Calculated properties

hexagonal zinc telluride (space group P6₃mc), [0001] axis strained uniaxially by +1.6% | GGA-PBEsol | average transverse strain: -0.345 %
PtCu₂ (space group I4/mmm) | r2SCAN+SOC | electronic density of states near the Fermi level (within about 0.2 eV): 0.379 states/eV per atom | average electron speed at the Fermi level: 7.510 10⁵ m/s